Q: What does r2SCAN+rVV10 with HSE06 band edges give for interstitial O in BaBi<sub>2</sub>O<sub>4</sub> (C2/m) (remark: further charges may be stable)?
A: The unpaired electrons (charge 0) is 0.00, the unpaired electrons (charge -1) is 1 and the unpaired electrons (charge -2) is 0.00.

Q: What does r2SCAN+rVV10 with HSE06 band edges give for S vacancy in Ag3NbS4 (P-43m) (remark: further charges may be stable)?
A: The unpaired electrons (charge 0) is 0.00 and the unpaired electrons (charge -1) is 1.

Task: estimate the r2SCAN+rVV10 with HSE06 band edges result for a Br vacancy defect in Nb<sub>3</sub>SBr<sub>7</sub> (P3m1) (3d site at (0.5, 0.5, 0.23)) (remark: further charges may be stable).
Answer: unpaired electrons (charge +1) 0.00 and unpaired electrons (charge -1) 2

Q: What does r2SCAN with HSE06 band edges give for interstitial O in BaTiO3 (Amm2) (remark: By its imaginary polar vibration the perfect crystal would distort at 0 K, and these numbers are for the undistorted form)?
A: The unpaired electrons (charge +2) is 0.00, the unpaired electrons (charge +1) is 1, the unpaired electrons (charge 0) is 0.00 and the unpaired electrons (charge -2) is 0.00.

Q: What does r2SCAN+rVV10 with HSE06 band edges give for a H vacancy defect in C<sub>22</sub>H<sub>34</sub>Cu<sub>2</sub>I<sub>2</sub>O<sub>4</sub>S<sub>4</sub> (C2/m) (8j site at (0.19, 0.2, 0.02))?
A: The unpaired electrons (charge 0) is 1 and the unpaired electrons (charge -1) is 0.00.

Q: What does r2SCAN with HSE06 band edges give for C on O's site in Na4GeO4 (P-1) (site 2i at 0.35 0.85 0.93)?
A: The unpaired electrons (charge +4) is 0.00, the unpaired electrons (charge +3) is 1, the unpaired electrons (charge +1) is 1, the unpaired electrons (charge 0) is 2 and the unpaired electrons (charge -1) is 1.

Q: What does r2SCAN with HSE06 band edges give for Al replacing Ge in Mg<sub>6</sub>GeO<sub>8</sub> (Fm-3m) (remark: further charges may be stable)?
A: The unpaired electrons (charge 0) is 1 and the unpaired electrons (charge -1) is 0.00.

Task: estimate the r2SCAN with HSE06 band edges result for Mg replacing Y in CaY<sub>2</sub>S<sub>4</sub> (Pnma) (4c (0.39, 0.25, 0.92)) (remark: further charges may be stable).
Answer: unpaired electrons (charge 0) 1 and unpaired electrons (charge -1) 0.00

Q: What does r2SCAN with HSE06 band edges give for an interstitial H atom in CuAlTeS (Cc)?
A: The unpaired electrons (charge +1) is 0.00, the unpaired electrons (charge 0) is 1 and the unpaired electrons (charge -1) is 0.00.

Task: estimate the r2SCAN with HSE06 band edges result for F replacing O in hexagonal perovskite Ba<sub>5</sub>Ta<sub>4</sub>O<sub>15</sub> (Wyck. 6i, x/a = 0.16, y/b = 0.84, z/c = 0.39) (remark: further charges may be stable).
Answer: unpaired electrons (charge +1) 0.00 and unpaired electrons (charge 0) 1

Q: What does r2SCAN with HSE06 band edges give for N replacing O in BiTa<sub>7</sub>O<sub>19</sub> (P-6c2) (Wyckoff position 12l (0.1, 0.38, 0.06)) (remark: further charges may be stable)?
A: The unpaired electrons (charge +2) is 1 and the unpaired electrons (charge -1) is 0.00.

Task: estimate the r2SCAN+rVV10 with HSE06 band edges result for interstitial vanadium in sulvanite-type Cu<sub>3</sub>VTe<sub>4</sub> (remark: further charges may be stable).
Answer: unpaired electrons (charge +2) 3

Q: What does r2SCAN+rVV10 with HSE06 band edges give for Li on Mg's site in Mg3HgSe4 (Pmn21) (site 4b at 0.25 0.33 0.5) (remark: further charges may be stable)?
A: The unpaired electrons (charge 0) is 1 and the unpaired electrons (charge -1) is 0.00.

Q: What does r2SCAN with HSE06 band edges give for F replacing O in SrGa<sub>2</sub>O<sub>4</sub> (P2<sub>1</sub>/c) (4e site (0.19, 0.72, 0.42))?
A: The unpaired electrons (charge +1) is 0.00, the unpaired electrons (charge 0) is 1 and the unpaired electrons (charge -1) is 0.00.

Task: estimate the r2SCAN with HSE06 band edges result for Li replacing Zn in defect chalcopyrite ZnGa<sub>2</sub>S<sub>4</sub> (I-4) (remark: further charges may be stable).
Answer: unpaired electrons (charge 0) 1 and unpaired electrons (charge -1) 0.00

Task: estimate the r2SCAN with HSE06 band edges result for P on Ga's site in wurtzite GaP (P63mc).
Answer: unpaired electrons (charge +2) 0.00, unpaired electrons (charge +1) 1, unpaired electrons (charge 0) 0.00 and unpaired electrons (charge -1) 1

Q: What does r2SCAN with HSE06 band edges give for Fe replacing Li in Li<sub>8</sub>N<sub>2</sub>Se (I4<sub>1</sub>md) (Wyckoff position 4a (0, 0, 0.42))?
A: The unpaired electrons (charge +3) is 4, the unpaired electrons (charge +2) is 5, the unpaired electrons (charge +1) is 4 and the unpaired electrons (charge 0) is 3.

Task: estimate the r2SCAN with HSE06 band edges result for a substitutional N impurity at the S site (N_S) in DyPS4 (I41/acd, No. 142) (site 32g at 0.07 0.0 0.84).
Answer: unpaired electrons (charge +3) 0.00, unpaired electrons (charge +1) 0.00, unpaired electrons (charge 0) 1 and unpaired electrons (charge -1) 0.00

Q: What does r2SCAN with HSE06 band edges give for Al replacing Zr in Zr(PO<sub>4</sub>)F (C2/c) (remark: further charges may be stable)?
A: The unpaired electrons (charge 0) is 1 and the unpaired electrons (charge -1) is 0.00.

Task: estimate the r2SCAN with HSE06 band edges result for S replacing O in MgSeO<sub>4</sub> (Pnma) (4c (0.12, 0.25, 0.79)) (remark: further charges may be stable).
Answer: unpaired electrons (charge +2) 0.00, unpaired electrons (charge +1) 1 and unpaired electrons (charge 0) 0.00

Q: What does r2SCAN with HSE06 band edges give for La replacing Ba in dolomite-type BaTi(BO<sub>3</sub>)<sub>2</sub> (remark: further charges may be stable; The perfect crystal gains by a distortion that a defect or a carrier set off in another calculation, so it is probably unstable at 0 K, and these numbers are for the undistorted form)?
A: The unpaired electrons (charge +1) is 0.00 and the unpaired electrons (charge 0) is 1.

Task: estimate the r2SCAN with HSE06 band edges result for Ti replacing Nb in rhombohedral LiNbO<sub>3</sub> (R3c) (remark: further charges may be stable).
Answer: unpaired electrons (charge +3) 0.00, unpaired electrons (charge +2) 1 and unpaired electrons (charge -1) 0.00

Task: estimate the r2SCAN with HSE06 band edges result for Y replacing Sr in SrC<sub>2</sub>O<sub>2</sub>N<sub>2</sub> (R3c).
Answer: unpaired electrons (charge +1) 0.00, unpaired electrons (charge 0) 1 and unpaired electrons (charge -1) 0.00

Q: What does r2SCAN+rVV10 with HSE06 band edges give for a S vacancy defect in HfSnS<sub>3</sub> (Pnma) (4c (0.27, 0.25, 0.22)) (remark: further charges may be stable)?
A: The unpaired electrons (charge +2) is 0.00, the unpaired electrons (charge +1) is 1 and the unpaired electrons (charge 0) is 0.00.